First-principles data

## ScPdP (space group P21/m)
r²SCAN results
N_3d(EF) of Sc in states/(eV·Sc atom): 0.22
N_4d(EF) of Pd in states/(eV·Pd atom): 0.097
N_3p(EF) of P in states/(eV·P atom): 0.078

## rhombohedral Zr₄InC₂ (zirconium indium carbide) (space group #166)
r²SCAN results
N_4d(EF) of Zr in states/(eV·Zr atom): 0.41
N_5s(EF) of In in states/(eV·In atom): 0.026
N_5p(EF) of In in states/(eV·In atom): 0.23
N_2p(EF) of C in states/(eV·C atom): 0.064

## tetragonal Y₂MgPt₄Al₃ intermetallic (space group #115)
r²SCAN results
N_4d(EF) of Y in states/(eV·Y atom): 0.79
N_5d(EF) of Pt in states/(eV·Pt atom): 0.21
N_3p(EF) of Al in states/(eV·Al atom): 0.46

## tetragonal MnFePt₆ intermetallic (space group #123)
r²SCAN results
N_3d(EF) of Mn in states/(eV·Mn atom): 0.13
N_3d(EF) of Fe in states/(eV·Fe atom): 0.42
N_5d(EF) of Pt in states/(eV·Pt atom): 0.64

## Au4Zn (space group I4/m)
r²SCAN results
N_5d(EF) of Au in states/(eV·Au atom): 0.077
N_3d(EF) of Zn in states/(eV·Zn atom): 0.006

## orthorhombic SrLaIr₂Ge₄ (strontium lanthanum iridium germanide) (space group #38)
r²SCAN results
N_4d(EF) of Sr in states/(eV·Sr atom): 0.35
N_5d(EF) of La in states/(eV·La atom): 0.62
N_4f(EF) of La in states/(eV·La atom): 0.080
N_5d(EF) of Ir in states/(eV·Ir atom): 0.46
N_4s(EF) of Ge in states/(eV·Ge atom): 0.034
N_4p(EF) of Ge in states/(eV·Ge atom): 0.33

## orthorhombic BaNi₂Al₅ intermetallic (space group #71)
r²SCAN results
N_5d(EF) of Ba in states/(eV·Ba atom): 0.31
N_3d(EF) of Ni in states/(eV·Ni atom): 0.27
N_3p(EF) of Al in states/(eV·Al atom): 0.25

## orthorhombic La₂GaSi₂ (lanthanum gallium silicide) (space group #71)
r²SCAN results
N_5d(EF) of La in states/(eV·La atom): 0.87
N_4f(EF) of La in states/(eV·La atom): 0.074
N_4s(EF) of Ga in states/(eV·Ga atom): 0.086
N_4p(EF) of Ga in states/(eV·Ga atom): 0.23
N_3p(EF) of Si in states/(eV·Si atom): 0.31